First-principles data

Task: estimate the r²SCAN with HSE06 band edges result for interstitial O in ordered Hf0.25Ti0.75O2 (P-1, No. 2).
Answer: 300 K emission peak width (FWHM) for capture of a CBM electron by the -1 charge state 0.75 eV